Simulation summary

Mg2NiPt in Cmmm was studied in r2SCAN, where its E_above_hull equals 72 meV atom⁻¹, its cohesive energy E_c equals 3.94 eV/atom, its Fermi-level density of states equals 0.24 per eV per atom, its γ_bare equals 2.24 mJ/(mol K²), its mass density equals 8.56 g/cm³ and its E_form (SOC) equals -0.485 eV/atom.
Within r2SCAN, Ca5 Zn1 in #123 is found to have an E_above_hull of 12 meV atom⁻¹, a cohesive energy E_c of 2.05 eV/atom, a Fermi-level density of states of 1.14 per eV per atom, a γ_bare of 16.08 mJ/(mol K²) and a mass density of 2.01 g/cm³.
Within r2SCAN, Au1 Cu4 Pd15 in #123 is found to have an E_above_hull of 1 meV atom⁻¹, a cohesive energy E_c of 4.08 eV/atom, a Fermi-level density of states of 1.09 per eV per atom, a γ_bare of 51.4 mJ/(mol K²), a mass density of 11.79 g/cm³ and an E_form (SOC) of -0.062 eV/atom.
K2Na3Pb in R-3m was studied in r2SCAN, where its E_above_hull equals 33 meV atom⁻¹, its cohesive energy E_c equals 1.42 eV/atom, its Fermi-level density of states equals 0.39 per eV per atom, its γ_bare equals 5.58 mJ/(mol K²), its mass density equals 2.46 g/cm³ and its E_form (SOC) equals -0.141 eV/atom.
Within r2SCAN, Ni14 V1 Zn1 in #123 is found to have an E_above_hull of 37 meV atom⁻¹, a cohesive energy E_c of 4.52 eV/atom, a Fermi-level density of states of 1.01 per eV per atom, a γ_bare of 38.1 mJ/(mol K²) and a mass density of 9.06 g/cm³.
Al1 Ge2 La2 in #12 was studied in r2SCAN, where its E_above_hull equals 34 meV atom⁻¹, its cohesive energy E_c equals 4.67 eV/atom, its Fermi-level density of states equals 0.31 per eV per atom, its γ_bare equals 3.65 mJ/(mol K²) and its mass density equals 5.87 g/cm³.
Within r2SCAN, Ni2 Zn1 in #62 is found to have an E_above_hull of 29 meV atom⁻¹, a cohesive energy E_c of 3.73 eV/atom, a Fermi-level density of states of 0.53 per eV per atom, a γ_bare of 3.78 mJ/(mol K²) and a mass density of 9.06 g/cm³.
Within r2SCAN, Ag1 Nb1 Se2 in #194 is found to have an E_above_hull of 57 meV atom⁻¹, a cohesive energy E_c of 4.29 eV/atom, a Fermi-level density of states of 0.15 per eV per atom, a γ_bare of 1.48 mJ/(mol K²) and a mass density of 6.83 g/cm³.
As2 Cu1 Ho1 in #129 was studied in r2SCAN, where its E_above_hull equals 0.0 meV atom⁻¹, its Fermi-level density of states equals 0.19 per eV per atom, its γ_bare equals 1.80 mJ/(mol K²) and its mass density equals 8.54 g/cm³.
Within r2SCAN+rVV10, B1 Ca1 Ru1 in #129 is found to have an E_above_hull of 0.0 meV atom⁻¹, a cohesive energy E_c of 5.39 eV/atom, a Fermi-level density of states of 0.55 per eV per atom, a γ_bare of 3.87 mJ/(mol K²) and a mass density of 4.00 g/cm³.
Within r2SCAN+rVV10, As2 Au1 Ba2 Pt1 in #187 is found to have an E_above_hull of 12 meV atom⁻¹, a cohesive energy E_c of 4.52 eV/atom, a Fermi-level density of states of 0.26 per eV per atom, a γ_bare of 3.66 mJ/(mol K²), a mass density of 8.58 g/cm³ and an E_form (SOC) of -1.089 eV/atom.
Within r2SCAN, O2 Ti5 in #15 is found to have an E_above_hull of 15 meV atom⁻¹, a cohesive energy E_c of 5.87 eV/atom, a Fermi-level density of states of 0.39 per eV per atom, a γ_bare of 6.44 mJ/(mol K²) and a mass density of 4.98 g/cm³.
Ga5 Pd2 Sr1 in #71 was studied in r2SCAN, where its E_above_hull equals 37 meV atom⁻¹, its cohesive energy E_c equals 3.59 eV/atom, its Fermi-level density of states equals 0.27 per eV per atom, its γ_bare equals 5.04 mJ/(mol K²) and its mass density equals 7.18 g/cm³.
Within r2SCAN, Ca2 Pt4 Sb1 Si3 in #115 is found to have an E_above_hull of 87 meV atom⁻¹, a cohesive energy E_c of 5.24 eV/atom, a Fermi-level density of states of 0.39 per eV per atom, a γ_bare of 9.2 mJ/(mol K²), a mass density of 9.47 g/cm³ and an E_form (SOC) of -0.878 eV/atom.
Within r2SCAN, Au6 Ca2 Mg1 in #164 is found to have an E_above_hull of 69 meV atom⁻¹, a cohesive energy E_c of 3.54 eV/atom, a Fermi-level density of states of 0.31 per eV per atom, a γ_bare of 6.48 mJ/(mol K²), a mass density of 11.45 g/cm³ and an E_form (SOC) of -0.609 eV/atom.
K2 Mg1 O12 Os3 in #166 was studied in r2SCAN, where its E_above_hull equals 47 meV atom⁻¹, its cohesive energy E_c equals 4.90 eV/atom, its Fermi-level density of states equals 0.12 per eV per atom, its γ_bare equals 5.0 mJ/(mol K²), its mass density equals 5.41 g/cm³ and its E_form (SOC) equals -1.473 eV/atom.